- Mg3Zn15Ge2F40 (P1): DFT (r2SCAN) cell volume V 703.8 Å³, number of formula units Z 1
- SrCu2GeSe4 (Ama2): r2SCAN+rVV10 cell volume V 738.2 Å³, number of formula units Z 4
- In3GaAs2P2 (R3m): DFT (LDA) cell volume V (hexagonal axes) 601.5 Å³, number of formula units Z 3
- SnSTe (P21/c): DFT (LDA) cell volume V 362.3 Å³, number of formula units Z 4
- Nd2Zn2Ga3 (Cmcm): DFT (r2SCAN) cell volume V 580.7 Å³, number of atoms in the cell 28
- InAlO3 (Imma): r2SCAN+rVV10 cell volume V 197.5 Å³, number of formula units Z 4, volume per atom 9.874 Å³
- Mg6Pd16Si7 (Fm-3m): DFT (r2SCAN) cell volume V (Z = 4) 1742 Å³
- Sr2ScVO6 (I4/m): DFT-PBEsol cell volume V 241.4 Å³, number of atoms in the cell 20
- TlPbI3 (Cmcm): DFT (LDA) cell volume V (Z = 4) 753.3 Å³
- Ti2CN (P3m1): DFT-PBEsol cell volume V (Z = 3) 116.3 Å³, volume per atom 9.692 Å³
- Ag2Pb2Te2Se (R-3m): r2SCAN+rVV10 cell volume V (hexagonal axes) 592.6 Å³, number of atoms in the cell 21, volume per atom 28.22 Å³
- InAlSb2 (P-4m2): TPSS cell volume V 130.7 Å³, number of formula units Z 1
- LaIr4B4 (P42/n): DFT (r2SCAN) cell volume V (Z = 2) 235.8 Å³
- AgCuCdSiTe4 (I-4): r2SCAN+rVV10 cell volume V 467.2 Å³, number of atoms in the cell 16
- ThNiGe (F-43m): DFT (r2SCAN) cell volume V 253.9 Å³, number of formula units Z 4
- SrAu12Al6 (R-3m): DFT (r2SCAN) cell volume V (hexagonal axes, 57 atoms) 1068 Å³, volume per atom 18.74 Å³
- HgS (I-4m2): DFT (r2SCAN) cell volume V (Z = 2) 104.6 Å³, volume per atom 26.16 Å³
- Na6FeF8 (Immm): r2SCAN+U cell volume V (Z = 2) 388.8 Å³
- CoPdGe4 (R-3m): PET-OMat-S (machine-learned potential) (remark: doubtful: it relaxed to a cell whose proportions differ from the given one's by over 8%) cell volume V (hexagonal axes) 302.3 Å³, number of atoms in the cell 18
- Ca4Zr3PbO12 (Im-3m): BEEF-vdW cell volume V 581.0 Å³, number of formula units Z 2
- diamond cubic Si (Fd-3m): optB88-vdW cell volume V 163.6 Å³, number of atoms in the cell 8
- NiCu3Al2 (C2/m): EAM (force field) cell volume V (12 atoms) 160.3 Å³
- Pd8Zn2P (C2/m): DFT-PBEsol cell volume V 316.6 Å³, number of formula units Z 2
- Y3N (R-3c): PET-OMAD-S (machine-learned potential) cell volume V (hexagonal axes) 540.3 Å³, number of atoms in the cell 24
- NbB2 (R-3m): DFT (r2SCAN) cell volume V (hexagonal axes) 177.7 Å³, number of formula units Z 6, volume per atom 9.871 Å³
- LaYPt2 (Amm2): PET-OMAD-S (machine-learned potential) cell volume V 183.9 Å³, number of formula units Z 2
- Ga3Al3N4As2 (Pmm2): DFT (r2SCAN) cell volume V 169.7 Å³, number of formula units Z 1
- hcp Cd (P63/mmc): optPBE-vdW cell volume V (2 atoms) 46.67 Å³, volume per atom 23.33 Å³
- Co3Cu5Be2 (P4/mmm): DFT (r2SCAN) cell volume V 103.6 Å³, number of formula units Z 1
- rock-salt ScSb (Fm-3m): optB88-vdW cell volume V 203.4 Å³, number of atoms in the cell 8
- Ti4Al2CN (P-3m1): DFT-PBEsol cell volume V 106.0 Å³, number of formula units Z 1
- Cd2SnPbPSb3 (P1): DFT-PBEsol cell volume V (8 atoms) 259.3 Å³